Task: estimate the r2SCAN+rVV10 result for C9H4OF4 (space group P1).
Answer: elastic modulus c45 1.4 GPa, elastic modulus c46 -0.1 GPa and elastic modulus c56 0.3 GPa

Q: What does SevenNet-l3i5 (machine-learned potential) give for CuGePd2 (space group Fm-3m)?
A: The E_form is -0.3 eV atom⁻¹.

Task: estimate the r2SCAN result for Y2ZrRhPt2Zn3 (space group Amm2).
Answer: Fermi-level DOS projected onto Y 4d orbitals (per eV per Y atom) 0.79, Fermi-level DOS projected onto Zr 4d orbitals (per eV per Zr atom) 1.18, Fermi-level DOS projected onto Rh 4d orbitals (per eV per Rh atom) 0.39, Fermi-level DOS projected onto Pt 5d orbitals (per eV per Pt atom) 0.16 and Fermi-level DOS projected onto Zn 3d orbitals (per eV per Zn atom) 0.008

Q: What does r2SCAN+rVV10 give for C12H14ClN5O2S (space group P-1)?
A: The C 2p orbital occupancy per atom is 2.6, the C 2p-band center vs. VBM (occupied states) is -5.50 eV, the H 1s orbital occupancy per atom is 0.6, the H 1s-band center vs. VBM (occupied states) is -6.21 eV, the O 2p orbital occupancy per atom is 4.6 and the O 2p-band center vs. VBM (occupied states) is -4.17 eV.